Compound  Space group  Functional  Remark  Result
TaWC2  R3m  r²SCAN  -  unit cell volume (hexagonal axes, Z = 6) 257.0 Å³; volume per atom 10.71 Å³
triclinic TaW4  P-1, no. 2  PET-OMAD-S (machine-learned potential)  -  unit cell volume 80.17 Å³; number of formula units Z 1
orthorhombic Cs2KAsO4  Imm2, no. 44  r²SCAN  -  unit cell volume 368.2 Å³; number of atoms in the cell 16
trigonal Ba5Cr5O14  P-3m1, no. 164  HSE06  -  unit cell volume 338.6 Å³; number of atoms in the cell 24
monoclinic HfTiRu2O8  P2/m, no. 10  PBEsol  -  unit cell volume 131.2 Å³; number of formula units Z 1
trigonal Ga3Al2InN3P3  P31m, no. 157  PBEsol  -  unit cell volume 189.7 Å³; number of atoms in the cell 12; volume per atom 15.81 Å³
D03 triiron aluminide  -  MEAM (force field)  -  unit cell volume 190.9 Å³; number of atoms in the cell 16
trigonal MnRu6Si5  P-3m1, no. 164  r²SCAN  -  unit cell volume (12 atoms) 150.1 Å³; volume per atom 12.51 Å³
tetragonal MoPt2Cu  P4/mmm, no. 123  r²SCAN  -  unit cell volume 57.12 Å³; number of atoms in the cell 4; volume per atom 14.28 Å³
ScTaP  P4/nmm  TPSS  -  unit cell volume (Z = 2) 103.8 Å³
rhombohedral In6GaP7  R3, no. 146  LDA  -  unit cell volume (hexagonal axes, Z = 3) 1007 Å³
trigonal CsZn2AlTe4  P3221, no. 154  HSE06+D3  -  unit cell volume 743.5 Å³; number of atoms in the cell 24
Na2CaMn2V2SiO12  I41/acd  r²SCAN  -  unit cell volume 1813 Å³; number of atoms in the cell 160; volume per atom 11.33 Å³
tetragonal CoAl3  P4/mmm, no. 123  CHGNet 0.3.0 (machine-learned potential)  doubtful: it relaxed to a cell whose proportions differ from the given one's by over 8%  unit cell volume 56.22 Å³; number of atoms in the cell 4
Y8CoCu3S4  Cm  r²SCAN  -  unit cell volume (Z = 2) 681.4 Å³
orthorhombic CsAgSiAs2  Cmme, no. 67  r²SCAN+rVV10  -  unit cell volume (Z = 4) 570.6 Å³
hexagonal LaIrSb  P-62m, no. 189  MACE-MPA-0 (machine-learned potential)  -  unit cell volume (9 atoms) 210.8 Å³; volume per atom 23.43 Å³
monoclinic K2U2HfTe6  C2/m, no. 12  r²SCAN+rVV10  -  unit cell volume 819.5 Å³; number of formula units Z 2
orthorhombic NbAl  Cmmm, no. 65  PET-OMAD-S (machine-learned potential)  -  unit cell volume 65.71 Å³; number of formula units Z 2
C16 Zr2Ni  I4/mcm, no. 140  r²SCAN  -  unit cell volume (12 atoms) 219.3 Å³
WZ aluminium arsenide  -  LDA  -  unit cell volume 90.13 Å³; number of formula units Z 2; volume per atom 22.53 Å³
orthorhombic TaVN2  Imm2, no. 44  r²SCAN  -  unit cell volume (Z = 2) 78.14 Å³
cubic TaSTe  F-43m, no. 216  PET-MAD-S 1.6 (machine-learned potential)  -  unit cell volume 1182 Å³; number of formula units Z 16
Sc2LiAgS4  Ima2  PBEsol  -  unit cell volume (32 atoms) 581.1 Å³; volume per atom 18.16 Å³
trigonal In6N5As  P31m, no. 157  LDA  -  unit cell volume 202.2 Å³; number of formula units Z 1
Na2HgS2  I4/mmm  HSE06  -  unit cell volume 263.8 Å³; number of atoms in the cell 10; volume per atom 26.38 Å³
orthorhombic Sr2PtAl  Amm2, no. 38  r²SCAN  -  unit cell volume (8 atoms) 240.2 Å³
AgNiPS4  Pnma  r²SCAN+rVV10  -  unit cell volume 540.1 Å³; number of atoms in the cell 28
trigonal InGa2N3  P3m1, no. 156  PBEsol+D3(BJ)  -  unit cell volume 76.60 Å³; number of formula units Z 1
tetragonal Zr3HfZn4  P4/mmm, no. 123  PBEsol  -  unit cell volume 141.6 Å³; number of formula units Z 1
CdZn3Se2Te2  R3m  r²SCAN  -  unit cell volume (hexagonal axes, 24 atoms) 650.9 Å³
monoclinic NdSmO3  Cm, no. 8  r²SCAN  -  unit cell volume (30 atoms) 462.3 Å³